Sr2LaTaO6 [P21/c] by DFT-r2SCAN => unit-cell volume 301.2 Å³, number of atoms in the cell 20
cubic RbZnF₃ by DFT-PBEsol => unit-cell volume 69.21 Å³, number of formula units Z 1